Calculated properties

formula  symmetry  method  result
InGaSe3  P63/mmc  PET-MAD-S 1.6+D3(BJ) (machine-learned potential)  cell volume V 245.0 Å³; number of formula units Z 2
MgCdSTe  P3m1  HSEsol  cell volume V 113.2 Å³; number of formula units Z 1
CsSnF3 (cesium trifluorostannate)  R3m  r2SCAN  cell volume V (hexagonal axes, 15 atoms) 342.8 Å³; volume per atom 22.85 Å³
MgHgAl4O8  F-43m  MACE-MPA-0 (machine-learned potential)  cell volume V 591.8 Å³; number of atoms in the cell 56; volume per atom 10.57 Å³